Computed values

Compound, Space group, System, Method, BEEF-vdW formation energy [eV atom⁻¹], Bayesian error estimate for the energy of formation (BEEF-vdW) [eV atom⁻¹], Spread in the energy relative to the mixture of competing phases [meV per atom], Ensemble fraction with E < E(competing-phase mixture) [%]
Hf4AlN3, P63/mmc, compare: mixture, BEEF-vdW, -1.320, 0.181, 19, 26